Simulation summary

With r2SCAN+D4, we obtain for Bi<sub>2</sub>TeSe<sub>6</sub> (No. 12) a depth of a free layer's highest filled level below the vacuum's of 5.94 eV, a step in the vacuum level across a free layer of 0.00 eV, a computed excess of a free layer's band gap over the crystal's of 0.00 eV, a net moment of a free layer of 0 μB per nm² and an exfoliation energy of 21.1 meV/Å².